First-principles data

Hf5N4Te4 (P2/m, No. 10) / PBEsol / volume of the unit cell 246.9 Å³ / number of formula units Z 1
fluorite-type ScH2 (Fm-3m) / r²SCAN / volume of the unit cell (12 atoms) 108.0 Å³